First-principles data

We ran r2SCAN+U on Na₃VO₄ (No. 31) and found that its mass density is 2.60 g/cc and its energy relative to the most stable decomposition products is -101 meV/atom. Experiment gives Na3VO4 (cubic) a density of 2.722 g/cm³. When LiCuFeF₆ (No. 7) is calculated with r2SCAN+U, the mass density is 4.05 g/cc and the energy relative to the most stable decomposition products is 4 meV/atom. When LiMnWCl6 (P312) is calculated with r²SCAN (remark: the magnetic order is undecided), the max. atomic moment is 4.42 Bohr magnetons, the μ_0M is 0.00 T and the lowest energy among non-FM spin configurations, referenced to FM is -28 meV per magnetic atom. We ran r2SCAN+rVV10 on BiScGeTe₄ (No. 160) and found that its exfoliation energy normalised by in-plane area is 23.8 meV/Å² and its exfoliation energy excluding the vdW contribution is 9.4 meV/Å².